DFT results

Within r2SCAN+rVV10, monoclinic C₁₀H₁₄N₂NiO₆ (P2₁, No. 4) is found to have a bulk over shear modulus of 1.89, a longitudinal sound speed of 4.75 km/s, a transverse sound speed of 2.65 km/s, a mean sound speed of 2.95 km/s, a Debye temperature of 412 K and a minimum lattice thermal conductivity of 1.2 W/(m K).

orthorhombic Ba₂SiO₄ (Pnma, No. 62) was studied in DFT-r2SCAN, where its bulk over shear modulus equals 2.58, its longitudinal sound speed equals 4.60 km/s, its transverse sound speed equals 2.32 km/s, its mean sound speed equals 2.61 km/s, its Debye temperature equals 292 K and its minimum lattice thermal conductivity equals 0.73 W/(m K).